Within r²SCAN+rVV10, tetragonal Bi2 N1 Sr4 (I4/mmm) is found to have a Sr 4d partial density of states at the Fermi level per eV per Sr atom of 0.17, a Bi 6s partial density of states at the Fermi level per eV per Bi atom of 0.004, a Bi 6p partial density of states at the Fermi level per eV per Bi atom of 0.82 and a N 2p partial density of states at the Fermi level per eV per N atom of 0.94.
triclinic Cr1 Mo4 W7 (P1) was studied in DFT (r2SCAN), where its W 5d partial density of states at the Fermi level per eV per W atom equals 0.35, its Mo 4d partial density of states at the Fermi level per eV per Mo atom equals 0.39 and its Cr 3d partial density of states at the Fermi level per eV per Cr atom equals 0.59.
Within DFT (r2SCAN), cubic B6 Co21 Ga2 (Fm-3m) is found to have a Co 3d partial density of states at the Fermi level per eV per Co atom of 1.08, a Ga 4s partial density of states at the Fermi level per eV per Ga atom of 0.054, a Ga 4p partial density of states at the Fermi level per eV per Ga atom of 0.21 and a B 2p partial density of states at the Fermi level per eV per B atom of 0.20.
Within r²SCAN+rVV10, tetragonal Ga1 Sb4 Sr4 (P42/nmc) is found to have a Sr 4d partial density of states at the Fermi level per eV per Sr atom of 0.17, a Ga 4s partial density of states at the Fermi level per eV per Ga atom of 0.002, a Ga 4p partial density of states at the Fermi level per eV per Ga atom of 0.011, a Sb 5s partial density of states at the Fermi level per eV per Sb atom of 0.005 and a Sb 5p partial density of states at the Fermi level per eV per Sb atom of 0.86.
Within DFT (r2SCAN), Eu2ZnP2 (Cmc21) is found to have a Eu 5d partial density of states at the Fermi level per eV per Eu atom of 0.073, a Eu 4f partial density of states at the Fermi level per eV per Eu atom of 0.26, a Zn 3d partial density of states at the Fermi level per eV per Zn atom of 0.002 and a P 3p partial density of states at the Fermi level per eV per P atom of 0.032.
hexagonal Rh6 Sb4 Sc1 (P-6m2) was studied in DFT (r2SCAN), where its Sc 3d partial density of states at the Fermi level per eV per Sc atom equals 0.81, its Rh 4d partial density of states at the Fermi level per eV per Rh atom equals 0.63, its Sb 5s partial density of states at the Fermi level per eV per Sb atom equals 0.020 and its Sb 5p partial density of states at the Fermi level per eV per Sb atom equals 0.27.
Within DFT (r2SCAN), cubic Pd3 S4 Sm1 (Pm-3n) is found to have a Sm 5d partial density of states at the Fermi level per eV per Sm atom of 0.023, a Pd 4d partial density of states at the Fermi level per eV per Pd atom of 0.53 and a S 3p partial density of states at the Fermi level per eV per S atom of 0.31.
rhombohedral Co1 Ti2 V3 (R-3m) was studied in DFT (r2SCAN), where its Ti 3d partial density of states at the Fermi level per eV per Ti atom equals 0.42, its V 3d partial density of states at the Fermi level per eV per V atom equals 0.47 and its Co 3d partial density of states at the Fermi level per eV per Co atom equals 0.40.
Within DFT (r2SCAN), Mg8PdIn2 (I4/mmm) is found to have a Pd 4d partial density of states at the Fermi level per eV per Pd atom of 0.076, an In 5s partial density of states at the Fermi level per eV per In atom of 0.051 and an In 5p partial density of states at the Fermi level per eV per In atom of 0.55.
Within DFT (r2SCAN), tetragonal ordered SrCu2Sb1.5As0.5 (P-4m2) is found to have a Sr 4d partial density of states at the Fermi level per eV per Sr atom of 0.18, a Cu 3d partial density of states at the Fermi level per eV per Cu atom of 0.15, a Sb 5s partial density of states at the Fermi level per eV per Sb atom of 0.023, a Sb 5p partial density of states at the Fermi level per eV per Sb atom of 0.47, an As 4s partial density of states at the Fermi level per eV per As atom of 0.046 and an As 4p partial density of states at the Fermi level per eV per As atom of 0.43.
orthorhombic Ag2 Ga1 Sn1 Te4 (Fmm2) was studied in r²SCAN+rVV10, where its Ag 4d partial density of states at the Fermi level per eV per Ag atom equals 0.043, its Ga 4s partial density of states at the Fermi level per eV per Ga atom equals 0.020, its Ga 4p partial density of states at the Fermi level per eV per Ga atom equals 0.091, its Sn 5s partial density of states at the Fermi level per eV per Sn atom equals 0.33, its Sn 5p partial density of states at the Fermi level per eV per Sn atom equals 0.12 and its Te 5s partial density of states at the Fermi level per eV per Te atom equals 0.015.
Within DFT (r2SCAN), tetragonal In3 Mo1 Pd12 (P4/mmm) is found to have a Mo 4d partial density of states at the Fermi level per eV per Mo atom of 1.48, a Pd 4d partial density of states at the Fermi level per eV per Pd atom of 0.34, an In 5s partial density of states at the Fermi level per eV per In atom of 0.12 and an In 5p partial density of states at the Fermi level per eV per In atom of 0.18.